La2Pt6Si (lanthanum platinum silicide) (P-3m1, No. 164) | r²SCAN | Fermi-level density of states: 0.36 per eV per atom
Y7Ga3N2 (yttrium gallium nitride) (Cmmm, No. 65) | r²SCAN | ΔHf: -0.99 eV per atom
Ni2CuB (nickel copper boride) (C2/m, No. 12) | r²SCAN | principal EFG component Vzz at the Cu site: 1.06 ×10²¹ V/m² | EFG asymmetry parameter η at the Cu site: 0.67 | abs(CQ) for Cu: 5.65 MHz | highest-frequency Cu NQR line: 3.03 MHz | principal EFG component Vzz at the B site: 0.22 ×10²¹ V/m² | EFG asymmetry parameter η at the B site: 0.03
Al2SrAs2O7 (R32, No. 155) | HSE06 | theoretical direct gap Eg^dir: 5.71 eV | theoretical band gap in the presence of spin-orbit coupling: 5.62 eV
CoSr2Si2O7 (P-42_1m, No. 113) | r2SCAN+U shifted to the HSE06 gap | n(0): 1.68 | ε∞: 2.82 | real part of the complex refractive index at 589 nm: 1.70 | optical anisotropy Δn in the long-wavelength limit: 0.001 | birefringence at 589 nm: 0.003 | νd: 55; vs observed: refractive index = 1.6487 (at 589 nm, middle principal value)
Ca-Au-In-Ga compound CaAu4InGa2 (R-3m, No. 166) | r²SCAN | interband imaginary permittivity ε″ at 0.5 eV: 72 | interband imaginary permittivity ε″ at 0.75 eV: 50 | interband imaginary permittivity ε″ at 1 eV: 53 | interband imaginary permittivity ε″ at 1.25 eV: 37 | interband imaginary permittivity ε″ at 1.5 eV: 32 | interband imaginary permittivity ε″ at 2 eV: 20
ReGaSi (P4/nmm) | r2SCAN shifted to the HSE06 gap | theoretical excess of the optical onset over the energy gap: 0.62 eV | E_onset (direct absorption, α = 10/μm): 2.16 eV | α_dir(589 nm): 7.6 per μm | ideal solar cell efficiency for a 0.5 μm thick absorber with direct absorption only: 13.3 %
Ge2H6O2S (Cmcm, No. 63), -2.25% uniaxial strain along [010] | HSE06+D3 | effective mass of electrons: 0.77 mₑ